Calculations on Cu2ZnPbS4 (Ama2, no. 40) with PET-MAD-S 1.6 (machine-learned potential) yield an atomic volume of 20.5 Å³/atom.
Calculations on crystalline Ta3Rh on amorphous ZrO2 with 2 O/nm² between them with r2SCAN with HSE06 band edges (remark: a learned potential made the glass; doubtful) yield a p-type barrier height of 3.958 eV.
Calculations on Ba3Au2In4 (C2/m) with r2SCAN yield a real part of the dielectric constant at a wavelength of 633 nm of -2.9 and an ε2 at 633 nm of 21.
Calculations on a neutral iridium self-interstitial (Ir_{i}) in LaZr2Ir2 (I4/mmm, no. 139) (supercell of 25 atoms) with vdW-DF-C09 yield a DOS within ~0.4 eV of EF of 0.709 states/eV per atom.
Calculations on Rh2Zn2Ga (P4/mbm, no. 127) with r2SCAN yield a real part of the dielectric constant at a wavelength of 633 nm of 3.7 and an ε2 at 633 nm of 15.
Calculations on Cu2FeO2(BO3) ludwigite with r2SCAN+U yield a number of 3d electrons per copper atom in filled states of 9.2, an occupied Cu 3d band center relative to the valence band maximum of -3.64 eV, a number of 3d electrons per iron atom in filled states of 5.6, an occupied Fe 3d band center relative to the valence band maximum of -6.20 eV, a number of 2p electrons per boron atom in filled states of 1.0 and an occupied B 2p band center relative to the valence band maximum of -5.52 eV.
Calculations on ScSb5Te9 (P3m1, no. 156) with LDA yield a computed band gap of 0.27 eV.
With TM, we obtain for Ba3ScO (Pm-3m, no. 221) an atomic volume of 34.0 Å³/atom.
Calculations on melt-quenched amorphous Hf0.77Si0.23O1.333N0.444 with r2SCAN+rVV10 (remark: a learned potential made the glass) yield a Cahill-Watson-Pohl minimum thermal conductivity at T = 300 K of 0.94 W m-1 K-1, a high-temperature limit of the Cahill-Pohl minimum thermal conductivity of 1.1 W m-1 K-1, a longitudinal speed of sound of 4.93 km/s and a transverse elastic wave velocity of 2.63 km/s.
With r2SCAN, we obtain for SrNiAlSi2 (I-4m2, no. 119) a bare Drude plasma energy of 4.10 eV, a lowest unscreened intraband plasma energy over electric-field directions of 3.16 eV, a lowest plasmon energy ħω_pl of 15.22 eV, an interband absorption onset energy of 0.42 eV, a solar absorptance αs (opaque) of 51 % and a T_vis of a 10 nm film of 26 %.
With r2SCAN, we obtain for CaGdCuSeS2 (Cmcm, no. 63) a convex hull distance ΔE_hull of 22 meV/atom, a cohesive energy (E_coh) of 4.89 eV/atom and a D_calc of 5.02 g cm⁻³.
Calculations on NiRh2Pt9 (P4/mmm, no. 123) with r2SCAN yield an unscreened plasma frequency of 6.04 eV, an rms band velocity at the Fermi level of 4.14 ×10⁵ m/s, a resistivity–mean free path product (ρλ) of 6.42 ×10⁻¹⁶ Ω m², a ħω_p,min of 5.52 eV, a maximum Drude plasma frequency of 6.29 eV and a ρλ product along the best axis of 6.08 ×10⁻¹⁶ Ω m².
Calculations on Sr2Cu2ZnO2Se2 (I4/mmm) with r2SCAN yield an in-plane (ab) electron effective mass of 0.20 mₑ and a me* along c of 0.17 mₑ.
Calculations on Nb3Ge(100) with a MgAg(100) overlayer with r2SCAN+rVV10 yield a work of separation W_sep of 2.62 J/m², a minimum distance across the interface d_min of 2.55 Å and a work function of the film minus that of the substrate of 0.57 eV.
With r2SCAN+rVV10 shifted to the HSE06 gap, we obtain for Cs4AuBr3 (Cmmm, no. 65) a direct absorption onset at α = 1 μm⁻¹ of 4.10 eV, a computed blueshift of the absorption onset from the bandgap of 0.14 eV, a direct absorption onset at α = 10 μm⁻¹ of 4.12 eV, an α at 589 nm (direct transitions only) of 0.00 per μm and an ideal PCE at 0.5 μm absorber thickness (direct transitions only) of 0.0 %.
In experiments on CdAl2S4 (I-4), the density is 3.06 g/cm³ (thiogallate). Calculations on defect chalcopyrite CdAl2S4 (I-4) with r2SCAN+rVV10 yield a D_calc of 3.14 g cm⁻³, a decomposition energy (negative if stable) of -30 meV/atom and a cohesive energy (E_coh) of 4.17 eV/atom.
With PBEsol, we obtain for ordered Hf2CSi0.5Sn0.5 (P-6m2, no. 187) an atomic volume of 16.0 Å³/atom.
Calculations on Fe2GeO4 (Fd-3m) with r2SCAN+U yield a G of 65 GPa and a tensile modulus of 174 GPa.
Calculations on ordered In0.5Ga0.5Se (P21/m, no. 11) with HLE16 yield a reciprocal of the direction-averaged inverse hole effective mass of 0.876 mₑ.
Calculations on P migration by the interstitial mechanism in Si2N2O (orthorhombic, charge +1) with CCSD(T) embedded in RPA+ (remark: this method missed its lab check) yield a [0 0 1] migration barrier of 1.00 eV.
With HSE06, we obtain for an yttrium vacancy defect (v_{Y}) in yttrium indium oxide (P63cm, no. 185) (4b site (1/3, 2/3, 0.04)) (remark: further charges may be stable) a (+/3+) defect level above the top of the valence band of 0.79 eV, a (+/3+) defect level below the bottom of the conduction band of 2.80 eV, a (0/+) defect level above the top of the valence band of 1.33 eV, a (0/+) defect level below the bottom of the conduction band of 2.26 eV, a (2-/0) defect level above the top of the valence band of 1.47 eV and a (2-/0) defect level below the bottom of the conduction band of 2.12 eV.
Calculations on LaAu2GaAl4 (P4/nmm) with r2SCAN yield a Vzz(La) of 11.5 ×10²¹ V/m², a (Vxx − Vyy)/Vzz at the La site of 0.00, a La quadrupolar coupling constant CQ (absolute value) of 57.1 MHz, a highest pure quadrupole resonance frequency of lanthanum of 12.2 MHz, a Vzz(Ga) of -2.35 ×10²¹ V/m² and a (Vxx − Vyy)/Vzz at the Ga site of 0.00.
With r2SCAN, we obtain for Ir2Ga (C2/m, no. 12) a second-order elastic constant C11 of 478 GPa, a second-order elastic constant C12 of 171 GPa, a second-order elastic constant C13 of 219 GPa, a second-order elastic constant C22 of 478 GPa, a second-order elastic constant C23 of 167 GPa and a second-order elastic constant C33 of 446 GPa.
With PET-OMAD-S (machine-learned potential), we obtain for HfCrN (P4/nmm) (+2% uniaxial strain along [001], other dimensions held) an energy relative to the unstrained structure of 5.697 meV/atom and an axial stress under uniaxial loading (tensile positive) of 7.667 GPa.
With HSE06+SOC, we obtain for SrCaZnAsP (Cmc21, no. 36) a σa/τ (undoped, 900 K) of 0.0017 ×10¹⁸ per Ω m s, an undoped electrical conductivity over relaxation time along the b axis at 900 K of 0.00040 ×10¹⁸ per Ω m s and an intrinsic c-axis conductivity normalised by the relaxation time τ at 900 K of 0.00067 ×10¹⁸ per Ω m s.
Calculations on BaPdAuBi2 (P21/m, no. 11) with r2SCAN+rVV10 yield a D(EF) of 0.41 per eV per atom.
With r2SCAN, we obtain for Sr3Cu2Si3 (Cmcm) a dNN(Si–Si) of 2.34 Å, a Cu–Si nearest-neighbor distance of 2.42 Å and a Sr–Cu nearest-neighbor distance of 3.12 Å.
With r2SCAN, we obtain for MnIr8 (I4/mmm, no. 139) a D_calc of 20.87 g cm⁻³, a mean nearest-neighbour distance of 2.700 Å, a lattice parameter a of 8.134 Å, a lattice constant c of 3.831 Å and an average Ir-site bond length (12 nearest neighbors) of 2.711 Å.
Calculations on GdTaO4 (Cmc21) with r2SCAN yield an incompressibility of 119 GPa.
Calculations on nitrogen substituting for oxygen (N_{O}) in γ-lithium metaborate with r2SCAN with HSE06 band edges yield an emission linewidth at 300 K for electron capture by the 0 charge state of 0.96 eV.
With r2SCAN+rVV10, we obtain for cubic CdS(100) with a RuP2(101) overlayer a work of separation W_sep of 1.58 J/m², a minimum distance across the interface d_min of 2.10 Å and an interface dipole potential step ΔV of -1.21 eV.
With r2SCAN with HSE06 band edges, we obtain for Cr on Sn's site in rutile SnO2 (P42/mnm) (in the growth that favours it most) a formation energy E_f of the defect with charge +2 for a Fermi level at the top of the valence band of -0.55 eV, a formation energy E_f of the defect with charge +1 for a Fermi level at the top of the valence band of -0.39 eV, a formation energy E_f of the defect with charge 0 for a Fermi level at the top of the valence band of 0.76 eV and a formation energy E_f of the defect with charge -1 for a Fermi level at the top of the valence band of 2.97 eV.